Simulation summary

CsCeTeS [P-6m2]
functional: r²SCAN+rVV10
volume: 36.2 Å3/atom

B₆P [No. 166]
functional: r²SCAN
energy above the convex hull: 0.0 meV/atom
E_coh per atom: 6.12 eV atom⁻¹
theoretical density: 2.61 g/cm^3
experiment: density = 2.597 g/cm³ (boron carbide type, 300 K, X-ray)

La2Si2O7 [P21/c]
functional: r²SCAN
hole effective mass at 14° from the normal to the ab plane: 3.5 m_e
valence-band hole effective mass at an angle of 14° to a: 3.7 m_e
hole eff. mass (b direction): 3.8 m_e

trigonal CaMg₂As₂ (101̄1) on top of brownmillerite Ba₂In₂O₅ (100)
functional: r²SCAN+rVV10
ideal work of separation (W_sep): 1.99 J/m²
shortest interfacial contact distance: 1.89 Å
dipole-induced potential shift at the interface: -1.32 eV

Fe2Mn [C2/m], -1.5% uniaxial strain along [010]
functional: PBEsol+DMFT
largest local d moment surviving at long times in the paramagnet: 0.768 μ_B
maximum short-time (τ = 0) d-shell moment: 2.198 μ_B
QP mass enhancement: 1.972

intermetallic Nb₆VNi [No. 139]
functional: r²SCAN
N_4d(E_F) of Nb in states/(eV·Nb atom): 0.75
N_3d(E_F) of V in states/(eV·V atom): 1.05
N_3d(E_F) of Ni in states/(eV·Ni atom): 0.63

La₂Au₄SnSb (lanthanum gold tin antimonide) [No. 164]
functional: r²SCAN
imaginary dielectric function ε_2 (interband only) at 3 eV: 13
imaginary dielectric function ε_2 (interband only) at 5 eV: 6.6

ordered Rb₀.₅K₂.₅P [No. 156]
functional: HSE
softest optical mode frequency at q = 0 (negative if unstable): 51.17 cm^-1

R-3m SmSI(0001) on R-3m Ba3Nb2O8(0001)
functional: r²SCAN+rVV10 with HSE06 band edges
remark: 4f levels left out
hole barrier from SmSI into Ba₃Nb₂O₈: -0.809 eV
electron barrier from Ba₃Nb₂O₈ into SmSI: -3.82 eV

Rb₃Bi₂ZrTe₆ (rubidium bismuth zirconium telluride) [No. 12]
functional: r²SCAN+rVV10
saturation magnetization: 0.026 T

YZrNi4Al2 [P-6m2]
functional: PET-OMat-S (machine-learned potential)
ΔH_f: -0.61 eV atom⁻¹

Sn₄FeAl₂O (tin iron aluminum oxide) [No. 164]
functional: SevenNet-l3i5 (machine-learned potential)
volume: 19.3 Å3/atom